Computed values

At the fully quasi-harmonic phonons in HSE06 (with r²SCAN's k-mesh correction) level, In1 La2 Te1 [Cmcm, no. 63] shows a mean linear thermal expansion at 300 K in the full quasi-harmonic approximation by HSE06 of 12.4 10⁻⁶/K.